{"compound": "Ga₃BP₃Bi", "space_group": "Amm2, #38", "method": "PET-OMat-S (machine-learned potential)", "lowest optical phonon at the zone centre (negative if imaginary) [cm⁻¹]": 62.18}
{"compound": "Ir4Pt2AlCo5", "space_group": "I4/mmm", "method": "DFT (PBEsol)", "remark": "doubtful", "volume [Å³ per atom]": 13}
{"compound": "Sc₄N₃", "space_group": "R-3m, #166", "system": "(0001) surface plane", "method": "r2SCAN meta-GGA", "surface energy [J/m²]": 1.7}
{"compound": "Au₂ZnGeTe₄", "space_group": "I-42m, #121", "method": "PBEsol+D3(BJ)", "remark": "doubtful: it includes the strain energy of another functional's geometry", "energy of formation [eV per atom]": 0.0}